DFT results

Within DFT (r2SCAN), K3TaO4 (space group P-62m) is found to have a cell volume (Z = 1) of 145.3 Å³.
B2 W0.5Mo0.5 (space group Pm-3m) was studied in DFT (PBEsol), where its conventional cell volume equals 30.96 Å³, its number of atoms in the cell equals 2 and its volume per atom equals 15.48 Å³.
Ti2Ir2Rh3Pt (space group Fmmm) was studied in HSEsol, where its cell volume V equals 438.9 Å³ and its number of formula units Z equals 4.
Ca2NaKI2Br4 (space group Amm2) was studied in DFT (r2SCAN), where its volume of the conventional unit cell equals 677.6 Å³ and its number of formula units Z equals 2.
Within DFT (r2SCAN), Cu2GeSe3 (space group Cc) is found to have a cell volume (24 atoms) of 517.2 Å³.
Within PBE0, Ag3PO4 (space group P-43n) is found to have a unit cell volume (Z = 2) of 222.7 Å³ and a volume per atom of 13.92 Å³.
InSbSe2 (space group P4/mmm) was studied in DFT (LDA), where its unit cell volume equals 102.2 Å³ and its number of atoms in the cell equals 4.
Pb4Pu5 (space group P6_3/mcm) was studied in DFT (r2SCAN), where its cell volume equals 523.1 Å³ and its number of formula units Z equals 2.
Within r2SCAN+rVV10, In2SrSe4 (space group Fddd) is found to have a conventional cell volume (224 atoms) of 6525 Å³.
Within DFT (r2SCAN), PdSi (space group P2_13) is found to have a unit cell volume (Z = 4) of 113.4 Å³.
spinel Ni2LiO4 was studied in DFT (r2SCAN), where its unit cell volume (56 atoms) equals 514.1 Å³ and its volume per atom equals 9.180 Å³.
Within SevenNet-l3i5 (machine-learned potential), Sr2TiNbSe6 (space group P4/mmm) is found to have a cell volume V of 264.2 Å³ and a number of atoms in the cell of 10.